Calculated properties

CaCN2 [R-3m] by r²SCAN+rVV10 → unit cell volume (hexagonal axes, 12 atoms) 171.6 Å³, volume per atom 14.30 Å³
orthorhombic ordered Sc2CS0.5Se0.5 [Amm2, no. 38] by hybrid DFT (HSE06) → unit cell volume (16 atoms) 252.1 Å³, volume per atom 15.76 Å³
orthorhombic K2CuHgI5 [Fmm2, no. 42] by DFT (PBEsol) → unit cell volume 1489 Å³, number of formula units Z 4
MoSi2-type Cr2Al by hybrid DFT (HSE06) → unit cell volume (6 atoms) 73.21 Å³